First-principles data

According to GGA-PBEsol, SnGe2Si3C2 (Cm) has a volume of the conventional unit cell of 535.4 Å³ and a number of formula units Z of 4.

At the DFT-LDA level, NaAsTe2 (R3m) shows a volume of the conventional unit cell (hexagonal axes) of 326.6 Å³, a number of atoms in the cell of 12 and a volume per atom of 27.22 Å³.

At the GGA-PBE level, Mn2Fe3 (C2/m) shows a volume of the conventional unit cell (Z = 2) of 111.8 Å³ and a volume per atom of 11.18 Å³.

At the DFT-LDA level, CsRb2Ag3P2 (R-3m) shows a volume of the conventional unit cell (hexagonal axes, 24 atoms) of 641.7 Å³.

According to GGA-PBEsol, BaAs2 (C2/c) has a volume of the conventional unit cell (Z = 4) of 330.2 Å³.

At the r²SCAN level, Fe8B2Sb (P422) shows a volume of the conventional unit cell (11 atoms) of 130.7 Å³.

At the PET-OMAD-S (machine-learned potential) level, LiCuSnTe3 (P21/m) shows a volume of the conventional unit cell (12 atoms) of 311.7 Å³ and a volume per atom of 25.98 Å³.

At the BEEF-vdW level, NbPt2 (Immm) shows a volume of the conventional unit cell (Z = 2) of 97.60 Å³.

At the MS1 level, MgSO4 (F-43m) shows a volume of the conventional unit cell (Z = 4) of 473.3 Å³ and a volume per atom of 19.72 Å³.

According to optB88-vdW, ilmenite NiTiO3 has a volume of the conventional unit cell (hexagonal axes, Z = 6) of 303.6 Å³.

According to GGA-PBEsol, Li5Sn2 (R-3m) has a volume of the conventional unit cell (hexagonal axes, 21 atoms) of 372.6 Å³ and a volume per atom of 17.74 Å³.

According to r²SCAN, LaMgGa (P-62m) has a volume of the conventional unit cell of 230.2 Å³ and a number of atoms in the cell of 9.

According to SevenNet-0 (machine-learned potential), Ba2ZrSnO6 (P4/mmm) has a volume of the conventional unit cell (10 atoms) of 150.4 Å³.

At the GGA-PBEsol level, MoRu2Cu (P4/mmm) shows a volume of the conventional unit cell (4 atoms) of 53.82 Å³.

At the r²SCAN level, patronite VS4 (C2/c) shows a volume of the conventional unit cell of 906.8 Å³ and a number of atoms in the cell of 40.

At the OFR2 level, Ti3CoIr2Al6 (Cmmm) shows a volume of the conventional unit cell (24 atoms) of 344.6 Å³.

According to EAM (force field), Co7Au (Fm-3m) has a volume of the conventional unit cell of 381.7 Å³, a number of atoms in the cell of 32 and a volume per atom of 11.93 Å³.

According to GGA-PBE, Al3ScN4 (P-43m) has a volume of the conventional unit cell of 93.02 Å³ and a number of atoms in the cell of 8.

According to r²SCAN, BaFeAl3 (Pm-3m) has a volume of the conventional unit cell (5 atoms) of 105.6 Å³.

At the r²SCAN level, MnPdCo3Ni3 (Pm) shows a volume of the conventional unit cell of 93.91 Å³ and a number of formula units Z of 1.

At the revPBE level, Sb (Im-3m) shows a volume of the conventional unit cell of 55.11 Å³ and a number of atoms in the cell of 2.

According to r²SCAN, BaScLiSSe2 (Cmcm) has a volume of the conventional unit cell of 564.4 Å³ and a number of atoms in the cell of 24.

At the GGA-PBE level, InAlSb2 (P3m1) shows a volume of the conventional unit cell of 132.8 Å³, a number of atoms in the cell of 4 and a volume per atom of 33.21 Å³.

At the r2SCAN+D3(BJ) level, ZrTiS2Se2 (P2/m) shows a volume of the conventional unit cell of 133.6 Å³ and a number of atoms in the cell of 6.